Computed values

formula; symmetry; functional; volume of the unit cell (Z = 2) [Å³]; volume per atom [Å³]
CaHgGe; P63mc; DFT-LDA; 130.6; 21.76